Calculated properties

Cs2NaAlBi2 (#72)
functional: PBEsol-1/2
excess of the least direct gap over the band gap in PBEsol-1/2: 0.13 eV